Simulation summary

With r2SCAN + spin-orbit coupling, we obtain for holes in B3CaGaO7 (Cmme, #67) a peak relaxation-time-normalized power factor at 300 K of 16 ×10¹⁰ W/(m K² s), a peak relaxation-time-normalized power factor at 600 K of 28 ×10¹⁰ W/(m K² s) and a peak relaxation-time-normalized power factor at 900 K of 33 ×10¹⁰ W/(m K² s).
Calculations on Gd(SH)2Br (P21/m) with r2SCAN+rVV10 yield an electron band mass of 0.78 m₀.
With r2SCAN+rVV10, we obtain for Br3H2INp2 (P3m1, #156) an energy above the convex hull of 0.0 meV per atom, a cohesive energy of 4.02 eV/atom, a mass density of 7.04 g/cm³ and a ΔE_f with SOC of -1.411 eV/atom.
With r2SCAN+rVV10, we obtain for the (1 0 0) surface of Cs2F6KSb (I4/m, #87) a surface IP of 5.91 eV.
With r2SCAN+rVV10 with HSE06 band edges, we obtain for P4/mmm NbIr(100) on I4/mmm Ba2SnO4(001) (remark: this method failed a lab check: a barrier's change between two metals on one substrate) an n-type SBH of 0.14 eV and a p-type SBH of 4.28 eV.
With r2SCAN, we obtain for B3H12U (Fm-3c, #226) a 6d orbital population per U atom (occupied states) of 1.6, a centre of gravity of the occupied U 6d states with respect to the top of the valence band of -6.12 eV, a 5f orbital population per U atom (occupied states) of 3.2, a centre of gravity of the occupied U 5f states with respect to the top of the valence band of -0.17 eV, a 2p orbital population per B atom (occupied states) of 2.6 and a centre of gravity of the occupied B 2p states with respect to the top of the valence band of -4.97 eV.
Calculations on Ir-193 Mossbauer data on Bi2Hf4Ir (I4/mcm, #140) with r2SCAN yield an Ir isomer shift relative to Ir metal of 1.88 mm/s.
With r2SCAN, we obtain for Cu16In7O32V (C2, #5) a mass density of 6.94 g/cm³, an E_hull (compound itself excluded from the hull) of 48 meV per atom and a cohesive energy of 4.25 eV/atom.
With r2SCAN and r2SCAN+rVV10, we obtain for As4Ba3P2Sr3 (P-62m, #189) (remark: signs depend on the cell's orientation) a linear EO (Pockels) coefficient r11 of 2.18 pm/V.
Calculations on Ag_i in a-La40O60 (at.%) with HSE06 (remark: this method missed its lab check; a learned potential made the glass; often inside a band) yield a standard deviation over sites of the vertical charge transition level above the VBM, charge +2 to +3 of 0.23 eV.
With r2SCAN+rVV10, we obtain for CsAgScTe3 (P21/m) an E_f of -1.00 eV/atom.
Calculations on TaP3 (Imm2) with r2SCAN yield an atomic volume of 16.0 Å^3/atom.